Computed values

formula; symmetry; case; functional; remark; result
V2Fe2O7; C2/m; -; r2SCAN+U; -; distance to the next valence band of its spin 0.29 eV
MgAl2O4; Cmcm; -; evGW0@r2SCAN; -; computed smallest direct gap 8.562 eV
VMoSi3C5; P3m1; -; HSE06; doubtful: it includes the strain energy of another functional's geometry; formation energy 0.0 eV per atom
film of cubic TmTl(111) on tetragonal Cu2CdGeTe4(001); -; -; r2SCAN+rVV10 with HSE06 band edges; "this method failed a lab check: a barrier's change between two metals on one substrate; 4f levels left out"; "electron barrier 0.398 eV; hole barrier 0.127 eV"
Tl2GeIBr3; I4mm; -; r2SCAN+rVV10; -; "electron density of states mass 0.78 m_e; effective density of conduction states at 300 K 1.7e+19 per cm³; distance to the next conduction band 0.00 eV; hole mass 0.13 m_e; hole density of states mass 0.35 m_e; effective density of valence states at 300 K 5.3e+18 per cm³"
B2Al4P5As; P3m1; -; r2SCAN; -; hole mass (harmonic mean over directions) 0.379 m_e
LiAg2InCl6; R3; -; r2SCAN; -; band centre from the valence band top (filled shells, Cl 3p) -2.59 eV
TiMoTe3F; P3m1; -; r2SCAN+rVV10; -; "energy above hull 229 meV/atom; cohesive energy 4.22 eV/atom; density 6.72 g/cm³; formation energy with spin-orbit coupling -0.989 eV/atom"
HgMg2SSe2; Cmc21; -; PBEsol; -; volume 26 Å³ per atom
VPuNaF6; P-31c; -; HSE06; -; "electron mass in the lightest direction 48 m_e; electron density of states mass 24 m_e; effective density of conduction states at 300 K 2.9e+21 per cm³; hole density of states mass 17 m_e; effective density of valence states at 300 K 1.8e+21 per cm³"
AuCoS2; P63/mmc; -; r2SCAN; -; "mean phonon frequency (Co) 273 cm-1; mean phonon frequency (Au) 77 cm-1; mean phonon frequency (S) 337 cm-1"
Bi4Pd2Rh; C2/m; -; r2SCAN; -; "states at the Fermi level per eV per atom of its element (Rh 4d) 0.57; states at the Fermi level per eV per atom of its element (Pd 4d) 0.22; states at the Fermi level per eV per atom of its element (Bi 6s) 0.046; states at the Fermi level per eV per atom of its element (Bi 6p) 0.44"
Cr6PdGa4; P4/mmm; double counting: fixed, bands: pbesol, kelvin: 600; PBEsol+DMFT at 600 K with a fixed double counting, paramagnetic; -; "paramagnet's gap by DMFT 0.0 eV; mass enhancement by DMFT 1.95; electronic heat capacity coefficient γ by DMFT, per formula unit 74.9 mJ/(mol K²); paramagnet's largest lasting local moment along one axis by DMFT 0.96 μB; largest instantaneous local moment along one axis by DMFT 2.34 μB"
Cu2Sb-type dimanganese antimonide; -; neutral V(Mn) center, site 2a at 0.75 0.25 0, Mn-rich; r2SCAN; -; formation energy 0.2 eV
VCaBr4; C2/m; -; HSE06; -; sizes of the largest moments within atomic spheres (V) 2.61 μB
Mn2GeO4 (manganese orthogermanate); Pbam; (111) surface, outermost layer 2 O, subsurface MnO, from the bulk band edges; r2SCAN+U; -; surface ionization energy 4.6 eV
ThCr2Si2-type Ir2GdSi2; -; -; rev-vdW-DF2+U+SOC; -; "density of states within about 0.4 eV of the Fermi level 0.343 states/eV per atom; largest spin moment on one atom 6.878 μB; largest orbital moment on one atom, in size 0.001 μB"
amorphous Al3NO3; -; C(Al) center; HSE06; "this method missed its lab check in oxides; a learned potential made the glass; only 3 of 6 sites gave a value"; standard deviation over sites of the vertical level above valence band (charge -1 to 0) 0.19 eV
OsSr3LiO6; R-3c; at 300 K; r2SCAN; -; "frequency below which heat is carried (50%) 58 cm-1; frequency below which heat is carried (90%) 145 cm-1"
CsRb3S2; P-4m2; -; SevenNet-l3i5+D3(BJ) (machine-learned potential); -; lowest optical phonon at the zone centre (negative if imaginary) 34.30 cm⁻¹
NiTlRbBr4; P21/m; -; HSE06; -; sizes of the largest moments within atomic spheres (Ni) 1.65 μB
GaNiZnO4; C2/c; -; HSE06; -; computed least direct gap 2.22 eV
Au2TlRbI4; I222; -; rev-vdW-DF2; -; formation energy -0.8 eV per atom
GaZn2LiO4; I-42m; -; SCAN; -; computed band gap 2.3 eV
TiP3O9 (titanium(III) metaphosphate); Cc; -; r2SCAN+U shifted to the HSE06 gap; -; "refractive index at 589 nm (along b) 1.63; refractive index at 589 nm (at 48° from c) 1.65; refractive index at 589 nm (at 11° from a) 1.66"
C10H24N2NiO6; C2; at 2 GPa; r2SCAN+rVV10; -; computed band gap 3.2 eV
ZrGa2F6; C2/m; -; HSE06; -; "computed least direct gap 3.09 eV; computed band gap with spin-orbit coupling 2.72 eV"
Sn2Zn4Y3; C2/m; -; r2SCAN; -; "interband ε2 (3 eV) 13; interband ε2 (5 eV) 8.9"
TaNSe; R-3m; -; HSE06; -; computed band gap 0.6 eV
W2TaTi; F-43m; -; r2SCAN; -; formation energy 0.0 eV per atom
CaSc2O4 (calcium scandate); Fd-3m; at 300 K; r2SCAN; -; "cubic forces at classical thermal displacements percent of harmonic 15; four phonon percent of heat carrying phonons scattering 3; tunnelling percent of conductivity 6"
Ag4In; R-3m; -; MACE-MPA-0 (machine-learned potential); -; "shear modulus (Hill average) 15.52 GPa; Young's modulus (Hill average) 43.23 GPa; elastic constant C11 89.43 GPa; elastic constant C12 62.74 GPa; elastic constant C13 49.53 GPa; elastic constant C33 102.3 GPa"